First-principles data

MgCd3Hf4Bi4 [Amm2]
functional: r²SCAN-L
volume: 24.9 Å³/atom

C<sub>18</sub>H<sub>28</sub>CoN<sub>14</sub>O<sub>2</sub>S<sub>2</sub> [P-1, triclinic]
functional: r²SCAN+rVV10
hole mass (at 13° from [1−10]): 6.5 m_e

Al1 Hf2 Pd2 Sb1 [I-42d, tetragonal], vacancy on the aluminum sublattice, in the growth that favours it most
functional: r²SCAN with HSE06 band edges
formation energy with Fermi level at valence band top (charge +3): 2.83 eV
formation energy with Fermi level at valence band top (charge +2): 2.89 eV
formation energy with Fermi level at valence band top (charge +1): 3.09 eV
formation energy with Fermi level at valence band top (charge 0): 3.41 eV
formation energy with Fermi level at valence band top (charge -1): 4.08 eV
formation energy with Fermi level at valence band top (charge -2): 4.84 eV

gallium mononitride (GaN), complex formed by a lithium-for-gallium substitution and a lithium-for-gallium substitution
functional: r²SCAN
remark: the host may rearrange around Li_Ga–Li_Ga(0)
binding energy (positive if they attract) (Li_Ga(0) + Li_Ga(0) → Li_Ga–Li_Ga(0)): 0.87 eV

PtGe2Te2I2Cl2 [P-3m1]
functional: r²SCAN+D4
density: 5.72 g/cm³
energy above competing phases: 74 meV/atom

Ti12ZnIn3 [P4/mmm]
functional: r²SCAN
site moments (Zn): -0.05 μB

LiBrO<sub>4</sub>·3H<sub>2</sub>O [P6<sub>3</sub>mc, hexagonal]
functional: r²SCAN and r²SCAN+rVV10
remark: signs depend on the cell's orientation
ions' part of the Pockels coefficient (r33): -1.66 pm/V
ions' part of the Pockels coefficient (r13): 0.84 pm/V
ions' part of the Pockels coefficient (r51): 0.49 pm/V

F1 N3 Pa2 [P4<sub>2</sub>/mcm, tetragonal]
functional: SCAN
formation energy: -2.40 eV/atom

Ca3 Na2 Pa1 S6 [C2/m, monoclinic]
functional: r²SCAN shifted to the HSE06 gap
refractive index at long wavelengths: 2.11
electronic permittivity: 4.46
refractive index at 589 nm: 2.20
birefringence at long wavelengths: 0.038
birefringence at 589 nm: 0.055
onset of direct absorption at 1 per μm: 2.32 eV

Co1 Fe5 Ni4 [P4/m, tetragonal]
functional: r²SCAN
density: 8.45 g/cm³
energy above competing phases: 50 meV/atom
cohesive energy: 4.75 eV/atom
states at Fermi level: 0.72 per eV per atom

ω-tungsten diboride
functional: r²SCAN
density: 12.46 g/cm³
energy above competing phases: 37 meV/atom
cohesive energy: 7.10 eV/atom
states at Fermi level: 0.25 per eV per atom
experiment: WB2 (phase not stated): density = 13 g/cm³

CuAuZn2 [I-4m2]
functional: r²SCAN
resistivity times mean free path along worst axis: 13.8 ×10⁻¹⁶ Ω m²

Ba2 Cl2 Cu3 O4 [I4/mmm, tetragonal]
functional: rev-vdW-DF2
formation energy: -1.67 eV/atom

K1 Pu1 Te4 [P4/nbm, tetragonal]
functional: r²SCAN+rVV10 shifted to the HSE06 gap
calculated onset above band gap: 0.07 eV
onset of direct absorption at 10 per μm: 1.83 eV
direct absorption at 589 nm: 17 per μm
efficiency of an ideal solar cell 0.5 μm thick by direct absorption: 31.1 %

Au3 Zn1 [P-6m2, hexagonal]
functional: HSE12s
remark: without LO-TO splitting
highest zone-center phonon frequency: 192 cm-1

ordered Zr<sub>2</sub>As<sub>0.5</sub>P<sub>0.5</sub> [Imma, orthorhombic]
functional: PBEsol
formation energy: -1.02 eV/atom

Bi3 In4 Sb1 [P-43m, cubic]
functional: AM05
lowest optical phonon at the zone centre (negative if imaginary): 25.96 cm⁻¹

Si<sub>31</sub>C<sub>38</sub>H<sub>31</sub> glass (2.325 g/cc)
functional: r²SCAN+rVV10
remark: a learned potential made the glass
pressure: -2.6 GPa

Au1 Zn2 Zr3 [P4/mmm, tetragonal]
functional: r²SCAN
states at the Fermi level: 0.72 per eV per atom

Sc6AsP2Sb3 [C2/m], -1.5% biaxial strain in the (010) plane
functional: r²SCAN
density of states within about 0.4 eV of the Fermi level: 0.190 states/eV per atom
energy relative to the unstrained cell: 5.317 meV/atom
mean in-plane stress, positive in tension: -2.569 GPa

As2 Na1 O6 Rb1 [C2/c, monoclinic]
functional: r²SCAN
electrons per atom (filled shells, O 2p): 5.0
band centre from the valence band top (filled shells, O 2p): -2.10 eV

InAs<sub>1−x</sub>P<sub>x</sub> (x = 0.6875)/In<sub>0.6875</sub>Ga<sub>0.3125</sub>As<sub>0.6875</sub>P<sub>0.3125</sub> on a (001) GaAs<sub>0.5</sub>Sb<sub>0.5</sub> substrate
functional: HSE06 with spin–orbit coupling
electron barrier from the first layer into the second: -0.110 eV
hole barrier from the first layer into the second: -0.117 eV
calculated first layer's gap: 1.021 eV
calculated second layer's gap: 0.794 eV

Au3AsSSe3 [Cm]
functional: r²SCAN
remark: doubtful: it includes the strain energy of another functional's geometry
formation energy: 0.10 eV/atom

AgAlO2 [P63/mmc], W substituting for Al, 1 in 8
functional: r²SCAN
remark: doubtful: the moment doesn't fit the electron count, so bands are partly filled on this k-mesh
net spin moment of the cell: 2.562 μB
largest spin moment on one atom: 1.329 μB

C3H5NO [P21/c]
functional: r²SCAN+rVV10
electrons per atom (filled shells, C 2p): 2.7
band centre from the valence band top (filled shells, C 2p): -4.13 eV
electrons per atom (filled shells, H 1s): 0.6
band centre from the valence band top (filled shells, H 1s): -5.78 eV
electrons per atom (filled shells, O 2p): 4.7
band centre from the valence band top (filled shells, O 2p): -2.21 eV

Ca6Ag5In [Cmmm]
functional: r²SCAN
width of hyperbolic range: 0.00 eV
mean interband ε2 from 800 to 2500 nm: 25

Fe2 La6 Zn1 [Immm, orthorhombic]
functional: r²SCAN
magnetisation: 0.007 T
spin polarisation at Fermi level: 6 %

Ga2 Mn1 V1 [P4/mmm, tetragonal]
functional: r²SCAN
resistivity times mean free path along worst axis: 39.3 ×10⁻¹⁶ Ω m²

As2 Cr1 Ti1 [P-3m1, trigonal], on the lattice of CrHfAs2
functional: HSE06
calculated band gap: 0.00 eV

As2 Cd1 Cu2 Mn1 O8 [C2/m, monoclinic]
functional: r²SCAN+U
largest atomic moment: 4.27 μB
magnetisation: 0.00 T
lead of parallel spins over the best other order: -3 meV per magnetic atom

C13H14N2O2S [P21]
functional: r²SCAN+rVV10
volume: 9.4 Å³/atom

SrY2O4 [Cmcm], Mn on Y's site
functional: r²SCAN with HSE06 band edges
remark: further charges may be stable
zero phonon line (electron capture at charge +1): 2.76 eV
relaxation energy (electron capture at charge +1): 1.37 eV
mean phonon energy (electron capture at charge +1): 67 meV
lower bound on the Huang Rhys factor (electron capture at charge +1): 20.6
classical barrier to nonradiative capture (electron capture at charge +1): 0.35 eV
emission peak if radiative (electron capture at charge +1): 1.39 eV